Compound, Space group, Functional, Atomic volume [Å3/atom]
CaNiF6, R-3, r2SCAN+U, 11.0